At the DFT (PBEsol) level, triclinic GePb2Si2C4Sn [P1] (-1% strain applied along the [001] axis) shows a wavenumber of the lowest-lying optical phonon at the Brillouin zone centre (negative if imaginary) of 84.46 1/cm. At the r²SCAN+rVV10 level, monoclinic BeKCl3 [C2/m] shows a m*_DOS (electrons) of 0.43 m0, an effective DOS Nc (T = 300 K) of 7.2e+18 cm^-3, a ΔE to next CB of 0.33 eV, an effective mass of holes of 4.4 m0, a valence band DOS mass of 11 m0 and a valence band effective density of states Nv at 300 K of 9.4e+20 cm^-3. At the r²SCAN with HSE06 band edges level, Nb on Hf's site in Li2HfO3 [C2/c] shows a number of unpaired spins in charge state +1 of 0.00, a number of unpaired spins in charge state 0 of 1, a number of unpaired spins in charge state -1 of 2 and a number of unpaired spins in charge state -2 of 3. At the r2SCAN meta-GGA level, rhombohedral Al6Ag12Mg [R-3] shows a n(Ag 4d) per atom summed over filled states of 9.8, an occupied Ag 4d band centre relative to EF of -5.62 eV, a n(Al 3p) per atom summed over filled states of 2.6 and an occupied Al 3p band centre relative to EF of -3.87 eV.